DFT results

PdPt2 (Immm, no. 71) | EAM (force field) | atomic volume 15 Å^3/atom
Li10O3I4 (C2/m, no. 12) | PBE | ρ 3.37 g/cm^3 | decomposition energy (negative if stable) 39 meV per atom | cohesive energy 3.32 eV per atom
CaZn5 (P6/mmm, no. 191) | LDA | atomic volume 16 Å^3/atom
wurtzite ZnO (P63mc), +0.75% uniaxial strain along [0001] | vdW-DF-cx | total energy per atom referenced to zero strain 0.247 meV per atom | axial stress under uniaxial loading (tensile positive) 1.065 GPa